First-principles data

At the DFT-r2SCAN level, hcp gold [P6₃/mmc] shows a gold 5d occupation number per atom of 9.8 and an occupied Au 5d band centre relative to EF of -4.24 eV.
According to DFT-r2SCAN, ThFeAsN [P4/nmm] has an electric field gradient Vzz at As of -2.02 ×10²¹ V/m², an As quadrupolar asymmetry parameter ηQ of 0.31, an unsigned quadrupole coupling constant (QCC) of As of 15.2 MHz, a frequency of the uppermost As NQR line of 7.72 MHz, an electric field gradient Vzz at N of 0.85 ×10²¹ V/m² and a N quadrupolar asymmetry parameter ηQ of 0.34.
At the r2SCAN with HSE06 band edges level, a N-on-Ge antisite defect in α-germanium(IV) nitride (Wyckoff site 6c, atomic coordinates 0.08, 0.51, 0) (remark: further charges may be stable) shows a ZPL energy for hole capture by the -1 charge state of 2.47 eV, a reorganisation energy λ for hole capture by a centre of charge -1 of 0.88 eV, an average phonon energy for hole capture in charge state -1 of 47 meV, a crossing-point barrier for nonradiative multiphonon hole capture by the center in charge state -1 of 0.72 eV, a PL peak position for radiative hole capture by the -1 charge state of 1.59 eV and a spectral width of the emission at T = 300 K (h⁺ capture, initial q = -1) of 0.56 eV.
According to DFT-r2SCAN, Pt₆Ni₅Co [Immm] has an electronic DOS at the Fermi energy of 0.91 per eV per atom.
According to DFT-r2SCAN, Rh₃Dy₂Ge₅ [Ibam] has a product of resistivity and electron mean free path along the least favourable axis of 33.8 ×10⁻¹⁶ Ω m².
According to DFT-PBEsol, Ni₂FeTe₄ [C2/m] has a minimum optical phonon frequency ω_min at the Γ point (imaginary modes negative) of 57.64 cm⁻¹.
According to DFT-r2SCAN, Ti4TaIr [C2/m] has a slope of ln(magnetic moment) vs. ln(volume) of 3.90 and a bulk modulus B of 162 GPa.
At the DFT-r2SCAN level, K₂RuO₅H₂ [P2₁2₁2₁] shows an electron DOS mass mde of 26 m₀, an electron effective density of states (Nc) at 300 K of 3.3e+21 cm⁻³, a ΔE to next CB (same spin) of 0.00 eV, a hole DOS mass mdh of 18 m₀, a valence-band effective DOS at 300 K of 1.9e+21 cm⁻³ and a separation of the two highest valence bands in the VBM spin channel of 0.00 eV.